First-principles data

- tetragonal Pt₅InSb (P4/mmm, no. 123): DFT (r2SCAN) nearest neighbours (Pt–Sb) 2.68 Å, nearest neighbours (Pt–In) 2.84 Å, nearest neighbours (Pt–Pt) 2.84 Å
- tetragonal Tl₂CdSiS₄ (I4̄2m, no. 121): hybrid DFT (HSE06) theoretical band gap 1.61 eV
- M-type GdTaO₄ (C2/c, no. 15): DFT (r2SCAN) nearest neighbours (Ta–O) 1.86 Å, nearest neighbours (Gd–O) 2.33 Å
- calcium sulfate (010) grown on Ca₂ZnN₂(001): r2SCAN+rVV10 work of separation 0.61 J/m², shortest distance across 2.40 Å, interface dipole 0.77 eV
- tetragonal Pu₅Pb₃ (I4/mcm, no. 140): DFT (r2SCAN) magnetisation 1.45 T, spin polarisation at Fermi level 97 %
- Y2TeO6 (P212121), at 600 K: DFT (r2SCAN) cubic forces at classical thermal displacements percent of harmonic 19, four phonon percent of heat carrying phonons scattering 6, tunnelling percent of conductivity 23
- B2 LuIr (Pm3̄m, no. 221): r2SCAN+D3 spin moment of Ir 0.00 μB
- Nb₂AlC/diamond(001) Schottky contact: r2SCAN with HSE06 band edges (remark: this method failed its lab check) electron barrier 3.86 eV, hole barrier 1.43 eV